Calculated properties

Q: What does r2SCAN give for Ni₃Pt₂Sc₄ in C2/m?
A: The unit cell volume is 292.3 Å³ and the number of atoms in the cell is 18.

Q: What does PBEsol give for PdSe₂ in Pnnm?
A: The unit cell volume (Z = 2) is 120.6 Å³.

Q: What does r2SCAN give for CuLuO₂ in P4₂/mmc?
A: The unit cell volume is 149.4 Å³ and the number of formula units Z is 2.

Task: estimate the r2SCAN result for Ba₂HfO₆Sb in R3m.
Answer: unit cell volume (hexagonal axes) 899.4 Å³, number of atoms in the cell 60 and volume per atom 14.99 Å³